Computed values

(C16H17ONSe)(C16H17O2N) [P1]
functional: r2SCAN+D4
volume of the conventional unit cell: 648.0 Å³
number of atoms in the cell: 72
volume per atom: 9.000 Å³

silicon(IV) selenide [P42/mnm]
functional: WC
volume of the conventional unit cell: 126.0 Å³
number of formula units Z: 2

Mg7Hg8RhO16 [C2/m]
functional: r2SCANh
volume of the conventional unit cell (Z = 2): 841.0 Å³
volume per atom: 13.14 Å³

Hf3Zr5Si8O32 [P2]
functional: DFT-r2SCAN
volume of the conventional unit cell: 522.2 Å³
number of formula units Z: 1

RbNaZrF6 [P312]
functional: PET-MAD-S 1.6 (machine-learned potential)
volume of the conventional unit cell (Z = 1): 171.6 Å³

Y2Ni2Sn [Immm]
functional: r2SCAN+rVV10
volume of the conventional unit cell: 196.1 Å³
number of atoms in the cell: 10
volume per atom: 19.61 Å³

LaY9In2 [P4/mmm]
functional: DFT-r2SCAN
volume of the conventional unit cell (12 atoms): 370.7 Å³

Sr2Mn2ZnAs2O2 [I4/mmm]
functional: DFT-r2SCAN
volume of the conventional unit cell: 318.8 Å³
number of atoms in the cell: 18

YTiGe [P4/nmm]
functional: DFT-r2SCAN
volume of the conventional unit cell: 126.5 Å³
number of formula units Z: 2

ThAu [Cmcm]
functional: DFT-r2SCAN
volume of the conventional unit cell (8 atoms): 210.8 Å³
volume per atom: 26.35 Å³

InGa3N3As [P3m1]
functional: GFN1-xTB (tight binding)
volume of the conventional unit cell: 131.0 Å³
number of formula units Z: 1

AgBi5Se8 [F-43m]
functional: r2SCAN+rVV10
volume of the conventional unit cell: 1739 Å³
number of atoms in the cell: 56